First-principles data

Co₂Pt₅Pd₃Si₅ (#160); DFT (r2SCAN); unit-cell volume (hexagonal axes, 45 atoms): 697.7 Å³; volume per atom: 15.50 Å³
Sn₃Ge₇ (#160); rev-vdW-DF2; unit-cell volume (hexagonal axes): 842.4 Å³; number of formula units Z: 3
Ge₂SiC (#156); PET-OMAD-S (machine-learned potential); unit-cell volume: 65.15 Å³; number of atoms in the cell: 4; volume per atom: 16.29 Å³
antifluorite Na2S (Fm-3m); WC; unit-cell volume (12 atoms): 281.1 Å³; volume per atom: 23.43 Å³
Fr₂RbAmCl₆ (#225); r2SCAN+rVV10; unit-cell volume: 1509 Å³; number of atoms in the cell: 40
HfVSn2O8 (Immm); DFT (PBEsol); unit-cell volume: 280.1 Å³; number of atoms in the cell: 24; volume per atom: 11.67 Å³
ordered In₀.₅Ga₀.₅S (#140); DFT (r2SCAN); unit-cell volume: 375.7 Å³; number of atoms in the cell: 16
Sn₃Te₄ (#166); optB86b-vdW; unit-cell volume (hexagonal axes, 21 atoms): 671.8 Å³
SrPdGe3 (I4mm); PET-OMAD-S (machine-learned potential); unit-cell volume (10 atoms): 201.9 Å³; volume per atom: 20.19 Å³
CuPAsN (I212121); DFT (r2SCAN); unit-cell volume: 233.5 Å³; number of atoms in the cell: 16
TiO2-II (Pbcn); r2SCAN+U+rVV10; unit-cell volume: 122.3 Å³; number of atoms in the cell: 12
Pb₂GeSiO₈ (#12); SevenNet-l3i5 (machine-learned potential); unit-cell volume: 278.9 Å³; number of formula units Z: 2; volume per atom: 11.62 Å³
CsRb(BH₄)₂ (#164); DFT (r2SCAN); unit-cell volume: 173.4 Å³; number of formula units Z: 1
Ni₂InSn (#225); DFT (PBE); unit-cell volume (16 atoms): 255.0 Å³
half-Heusler YNiSb; PET-MAD-S 1.6 (machine-learned potential); unit-cell volume (Z = 4): 253.3 Å³; volume per atom: 21.10 Å³
Ti₅Ir (#65); r2SCAN+D4; unit-cell volume (Z = 2): 193.4 Å³; volume per atom: 16.12 Å³